{"compound": "Zr2RhAu", "space_group": "P4/mmm", "method": "MS-PBEl", "V/N [Å³ per atom]": 18.5}
{"compound": "SiGe (110) covered by Si3Ge (112) [diamond structure (110)]", "method": "r²SCAN+rVV10 with HSE06 band edges", "remark": "not checked against measurements", "valence band lineup (Si3Ge measured from SiGe) [eV]": -0.21, "conduction band lineup (Si3Ge measured from SiGe) [eV]": -0.39}